{"compound": "CdUO4", "space_group": "R-3m", "method": "r²SCAN", "ε_∞": 6.38, "lattice contribution to the static dielectric constant": 15.2, "index of refraction (n)": 2.53, "double refraction": 0.207, "reflectance in the transparent region below the gap": 0.187, "optical polarizability [Å³ per formula unit]": 11.6}
{"compound": "HfOsAs", "space_group": "P-62m", "method": "r²SCAN", "average Bader volume per Hf atom [Å3]": 13.1, "average Bader volume per Os atom [Å3]": 18.9, "average Bader volume per As atom [Å3]": 16.7}
{"compound": "Au1 Sc1 Se3 Sn1", "space_group": "No. 62", "method": "HSE", "calculated E_g (direct) [eV]": 1.34, "calculated band gap in the presence of spin-orbit coupling [eV]": 0.25, "calculated E_g^dir (with SOC) [eV]": 1.30}
{"compound": "Cd2 O6 Pt1 Pu1", "space_group": "No. 12", "method": "r2SCAN+U", "ρλ product along the least favorable axis [×10⁻¹⁶ Ω m²]": 934, "spin polarisation of the current [%]": 100}
{"compound": "strontium metaphosphate (SrP2O6)", "space_group": "No. 14", "method": "r²SCAN", "elastic tensor component C44 [GPa]": 36.0, "elastic tensor component C55 [GPa]": 19.6, "elastic tensor component C66 [GPa]": 22.6, "elastic tensor component C15 [GPa]": -1.2, "elastic tensor component C25 [GPa]": -2.1, "elastic tensor component C35 [GPa]": 0.7}
{"compound": "Al3 Cu2", "space_group": "No. 164", "method": "r²SCAN", "real part of the relative permittivity at 633 nm": 0.59, "dielectric loss factor ε″ at 633 nm wavelength": 26}
{"compound": "Ag1 Bi1 Ca2 S4", "space_group": "No. 42", "method": "r²SCAN", "atomic volume [Å³ per atom]": 23.0}
{"compound": "Al1 Re1", "space_group": "No. 129", "system": "(001) face", "method": "r²SCAN", "workfunction [eV]": 2.60}